Calculated properties

We ran DFT-r2SCAN on tetragonal Fe$_4$TiHf$_3$ (P4/mmm, tetragonal) and found that its states at Fermi level with spin-orbit coupling is 0.23 per eV per atom and its cohesive energy with spin-orbit coupling is 5.28 eV/atom.
When an yttrium-on-calcium antisite defect in rhombohedral ZrY$_2$CaO$_6$ (R3, rhombohedral) is calculated with r2SCAN with HSE06 band edges, the transition level above valence band (+1/0) is 5.34 eV and the transition level below conduction band (+1/0) is 0.89 eV.
We ran WC on rhombohedral BiZr$_2$As (R-3m, rhombohedral) and found that its density of states within about 0.2 eV of the Fermi level is 0.469 states/eV per atom and its mean Fermi velocity is 3.670 10⁵ m/s.
When n-type carriers in orthorhombic silver nitrite (Imm2, orthorhombic) is calculated with r2SCAN+SOC (remark: The undoped crystal's own electrons and holes change the coefficient by 10 μV/K or more up to 10¹⁸ per cm³ at 900 K, and the second set's often at heavier doping and lower temperature too. Those values hang on the gap, and on giving electrons and holes the same relaxation time. r2SCAN usually makes a gap too narrow. HSE06 gives these bands a gap of 2.65 eV), the highest power factor over relaxation time (300 K) is 15 ×10¹⁰ W/(m K² s), the highest power factor over relaxation time (600 K) is 32 ×10¹⁰ W/(m K² s) and the highest power factor over relaxation time (900 K) is 44 ×10¹⁰ W/(m K² s).
We ran r2SCAN+U+rVV10 on orthorhombic manganese(III) fluoride (Pnma, orthorhombic) and found that its net moment is 1.00 μB/atom.
We ran DFT-HSE06 on monoclinic Ni$_5$Pd$_4$Fe$_2$ (C2/m, monoclinic) (remark: doubtful: the cells may be in different spin or electronic states, so their differences needn't come from the stated change) and found that its energy of formation is -0.24 eV/atom.
We ran SG4 on rhombohedral rubidium lead trichloride (R-3c, rhombohedral) and found that its volume is 33.9 Å³/atom.
We ran DFT-r2SCAN on Sc4FeGa12 (Im-3m) and found that its elastic constant (C11) is 167 GPa, its elastic constant (C12) is 54.3 GPa and its elastic constant (C44) is 47.4 GPa.
When rhombohedral Nb$_2$Li$_{16}$ON$_8$ (R-3, rhombohedral) is calculated with DFT-r2SCAN, the highest polar longitudinal frequency is 815 cm-1.
When a vacant cadmium site in tetragonal ZnCdMg$_2$S$_4$ (I-42m, tetragonal) (at the allowed chemical potentials that minimize its formation energy) is calculated with r2SCAN with HSE06 band edges, the formation energy with Fermi level in mid gap is 2.07 eV.
When PtAgF4 (C2/m) is calculated with DFT-PBEsol, the energy of formation is -1.04 eV/atom.
We ran DFT-r2SCAN on monoclinic In$_2$MgCu$_2$S$_5$ (Cm, monoclinic) and found that its mean electron mass is 0.16 m_e.